Crystal & Case & Functional & Charge-state 0 formation energy (E$_F$ at the VB maximum) [eV] & Charge-state -1 formation energy (E$_F$ at the VB maximum) [eV] \\
\hline
kesterite Cu$_2$ZnSnSe$_4$ & $\mathrm{Li_{Zn}}$ defect, Δμ at the growth limit of lowest defect ΔH$_f$ & r2SCAN with HSE06 band edges & 0.67 & 0.69 \\